Simulation summary

At the r2SCAN meta-GGA level, In(IO3)3 (P63) shows a formation energy relative to the convex hull of 9 meV atom⁻¹, a cohesive energy per atom of 3.03 eV atom⁻¹, a ρ$_{calc}$ of 5.01 g/cm3 and an energy of formation including the spin-orbit interaction of -0.575 eV atom⁻¹.